Calculated properties

formula	symmetry	theory	magnetic moment [μB per formula unit]
trigonal SrMn2F6	P-31m	DFT-HSE06	10.00
Cr2AlB2 MAB phase	-	DFT-r2SCAN	0.00